compound; space group; case; theory; remark; result
AlTaO4; I41md; Ta vacancy; r2SCAN with HSE06 band edges; further charges may be stable; "(-3/-2) CTL above the VBM 1.84 eV; (-3/-2) CTL below the CBM 2.43 eV; (-4/-3) CTL above the VBM 2.29 eV; (-4/-3) CTL below the CBM 1.98 eV; (-5/-4) CTL above the VBM 2.58 eV; (-5/-4) CTL below the CBM 1.69 eV"
InGaZnO4; P2/m; Li on Zn's site next to Si on Ga's site, an ordered alloy; HSE06; -; "(0/+1) CTL above the VBM 0.39 eV; (0/+1) CTL below the CBM 2.59 eV"
ordered Ga0.25Al0.75As; P-43m; Si_Al; HSE06; -; "(0/+1) CTL above the VBM 1.88 eV; (0/+1) CTL below the CBM 0.02 eV"
a-Ga40O60; -; O_i, mean over sites; HSE06; "this method failed its lab check; a learned potential made the glass"; "(-2/0) CTL above the VBM 2.27 eV; (-2/0) CTL below the CBM 1.48 eV; (-2/+1) CTL above the VBM 2.02 eV; (-2/+1) CTL below the CBM 1.73 eV"
N2OSi2; Cmc2_1; N_O; HSE06; -; "(-1/0) CTL above the VBM 2.13 eV; (-1/0) CTL below the CBM 4.46 eV"
ordered Mg0.25Cd0.75S; P-43m; V_S; HSE06; -; "(0/+2) CTL above the VBM 1.50 eV; (0/+2) CTL below the CBM 1.19 eV"
alpha-N4Si3; -; S_N, site 6c at 0.0 0.69 0.04; HSE06; -; "(-1/+1) CTL above the VBM 4.42 eV; (-1/+1) CTL below the CBM 1.71 eV; (-2/-1) CTL above the VBM 4.87 eV; (-3/-2) CTL above the VBM 5.10 eV; (-3/-2) CTL below the CBM 1.03 eV"
LaO6Y3; C2; V_O, site 4c at 0.11 0.4 0.7; r2SCAN with HSE06 band edges; further charges may be stable; "(+1/+2) CTL above the VBM 2.98 eV; (+1/+2) CTL below the CBM 2.21 eV; (0/+1) CTL above the VBM 4.08 eV; (0/+1) CTL below the CBM 1.12 eV"
CuInSSe; Cc; N_S; DD-RSH-CAM; -; "(-1/0) CTL above the VBM 0.94 eV; (-1/0) CTL below the CBM 0.44 eV"
Ga2O4Zn; Imma; Al_Zn; r2SCAN with HSE06 band edges; further charges may be stable; "(0/+1) CTL above the VBM 3.34 eV; (0/+1) CTL below the CBM 0.03 eV"
a-Hf33.33O66.67; -; W_Hf, mean over sites; r²SCAN; "the same calculation in HSE06 failed its lab check; a learned potential made the glass"; "(+1/+2) CTL above the VBM 2.32 eV; (0/+1) CTL above the VBM 2.92 eV; (-1/0) CTL above the VBM 3.66 eV"
Mg3P2; Ia-3; V_P, site 8a at 0 0 0; HSE06; -; "(+2/+3) CTL above the VBM 0.51 eV; (+2/+3) CTL below the CBM 1.74 eV; (+1/+2) CTL above the VBM 0.65 eV; (+1/+2) CTL below the CBM 1.59 eV; (0/+1) CTL above the VBM 2.12 eV; (0/+1) CTL below the CBM 0.13 eV"
InAlN2; Pna21; N on In's site; DD-RSH-CAM; -; "(0/+2) CTL above the VBM 1.48 eV; (0/+2) CTL below the CBM 1.71 eV; (-1/0) CTL above the VBM 2.85 eV; (-1/0) CTL below the CBM 0.33 eV; (-2/-1) CTL above the VBM 3.10 eV; (-2/-1) CTL below the CBM 0.08 eV"
Ba2CaWO6; I4/m; K on Ba's site; HSE06; further charges may be stable; "(-1/+1) CTL above the VBM 0.83 eV; (-1/+1) CTL below the CBM 3.50 eV"
O2RbTm; R-3m; Rb_Tm; r2SCAN with HSE06 band edges; "further charges may be stable; 4f levels left out"; "(-2/-1) CTL above the VBM 1.74 eV; (-2/-1) CTL below the CBM 3.42 eV"
CaC2O4; Pmna; F on O's site, site 4h at 0 0.47 0.18; r2SCAN with HSE06 band edges; -; "(0/+1) CTL above the VBM 2.67 eV; (0/+1) CTL below the CBM 2.26 eV"